First-principles data

orthorhombic LiYSSe in Cmm2, no. 35 was studied in HSE06, where its density ρ equals 3.821 g/cm3, its mean distance to the closest neighbouring atom equals 2.612 Å, its a-axis length equals 9.094 Å, its b-axis length equals 9.704 Å, its c-axis length equals 4.075 Å and its mean distance between the lithium site and the 4 closest atoms equals 2.589 Å.

cubic Sn4Ni5Zr4 in P-43m, no. 215 was studied in r²SCAN, where its density ρ equals 8.05 g/cm3, its energy relative to competing phases equals 59 meV/atom, its cohesive energy E_c equals 5.18 eV per atom and its D(E_F) equals 0.30 per eV per atom.

tetragonal dimanganese antimonide was studied in r²SCAN, where its density ρ equals 6.80 g/cm3. Experiment gives it a density of 7 g/cm³.

Within optB86b-vdW, ZrS3 in P21/m is found to have a density ρ of 3.75 g/cm3 and an energy relative to competing phases of -104 meV/atom. In experiments on it, the density is 3.82 g/cm³.

tetragonal Ir2TaMg2 in I4/mmm, no. 139 was studied in r²SCAN, where its density ρ equals 12.12 g/cm3, its cohesive energy E_c equals 5.66 eV per atom and its D(E_F) equals 0.417 per eV per atom.

monoclinic GaCoCr2 in P21/m, no. 11 was studied in r²SCAN, where its density ρ equals 7.68 g/cm3, its energy relative to competing phases equals 27 meV/atom, its cohesive energy E_c equals 3.70 eV per atom and its D(E_F) equals 0.52 per eV per atom.

Within r²SCAN, rhombohedral Si19Te8 in R3c, no. 161 is found to have a density ρ of 4.40 g/cm3.

tetragonal NbLaGe in P4/nmm, no. 129 was studied in r²SCAN, where its density ρ equals 7.140 g/cm3, its mean distance to the closest neighbouring atom equals 2.874 Å, its a-axis length equals 4.090 Å, its c-axis length equals 8.465 Å and its mean distance between the niobium site and the 8 closest atoms equals 2.827 Å.

Within r²SCAN, URuIr2 in P4/mmm is found to have a density ρ of 18.73 g/cm3, an energy relative to competing phases of -24 meV/atom, a cohesive energy E_c of 7.13 eV per atom and a D(E_F) of 0.55 per eV per atom.

Within r2SCAN+rVV10, amorphous Si0.57Sr0.22Zr0.15Al0.06O1.75 (remark: a learned potential made the glass) is found to have a density ρ of 3.335 g/cm3, a Young modulus of 66.028 GPa, a cation coordination number (mean) of 4.876, an average bond length of 2.018 Å and an E_form of -3.186 eV per atom.

Within r²SCAN, CsCl-type ruthenium monosilicide in Pm-3m, no. 221 is found to have a density ρ of 8.67 g/cm3, a cohesive energy E_c of 6.13 eV per atom and a D(E_F) of 0.12 per eV per atom. In experiments on it, the density is 8.5 g/cm³ (β, B2).

Within r²SCAN, orthorhombic WRb2O2F4 in Ama2, no. 40 is found to have a density ρ of 5.08 g/cm3, an energy relative to competing phases of -67 meV/atom and a cohesive energy E_c of 4.96 eV per atom.

Within r²SCAN, orthorhombic Hf3GeSi5 in Cmcm, no. 63 is found to have a density ρ of 8.39 g/cm3, a cohesive energy E_c of 5.69 eV per atom and a D(E_F) of 0.21 per eV per atom.

Within r²SCAN, tetragonal MgSiN2 (magnesium silicon nitride) in P-4m2, no. 115 is found to have a density ρ of 3.19 g/cm3 and a cohesive energy E_c of 5.19 eV per atom. As measured, MgSiN2 (Pna21) has a density of 3140 kg/m³, or 3.14 g/cm³ (ceramic, 300 K).

Within r2SCAN+rVV10, amorphous As5Se79Si6Te10 (remark: a learned potential made the glass) is found to have a density ρ of 4.264 g/cm3, a Young modulus of 13.2 GPa, an average number of nearest neighbors per atom of 2.19, an average bond length of 2.400 Å and an E_form of -0.00695 eV per atom.

ScHfSb in I4/mmm was studied in r²SCAN, where its density ρ equals 8.41 g/cm3, its energy relative to competing phases equals 36 meV/atom and its D(E_F) equals 0.92 per eV per atom.